| compound | space group | system | method | result |
|---|---|---|---|---|
| tetragonal PbTiO3 (1 1 0) | - | terminated by a half-occupied layer of O, with PbTiO beneath, from the bulk band edges | r²SCAN | conduction band minimum below the vacuum level 3.91 eV |
| Na4 Np3 Pu1 S8 | R-3m | - | r²SCAN | formation energy per atom -1.94 eV per atom |
| Al7 Au1 Sr2 | P4mm | - | r²SCAN | modulus of rigidity (G) 40.2 GPa; modulus of elasticity in tension 100 GPa; ν 0.25; ρ 4.30 g/cm3; modulus of hydrostatic compression 66.1 GPa; universal anisotropy factor A_U 0.19 |
| Ba2 S3 Zn1 | Pnma | at a temperature of 300 K | r²SCAN+rVV10 | a-axis lattice thermal conductivity 2.2 W/m·K; b-direction phonon thermal conductivity k_ph 2.6 W/m·K; κ_L along c 1.9 W/m·K |